Calculated properties

Y₃Ir in Cmcm, no. 63, at 6 gigapascals by DFT-r2SCAN → maximum distance from Y to its first-shell neighbors 2.858 angstrom, volumetric strain -8.460 %